First-principles data

Calculations on Ca2 Ga4 Ni1 Zn3 (P-4m2) with r²SCAN (remark: metallic, and in good metals electrons carry most of the heat) yield a bulk modulus divided by modulus of rigidity of 2.33, a speed of longitudinal sound waves of 4.45 km s⁻¹, a shear wave velocity of 2.33 km s⁻¹, a mean sound speed of 2.60 km s⁻¹, a TD of 295 K and a κph,min of 0.73 W m⁻¹ K⁻¹.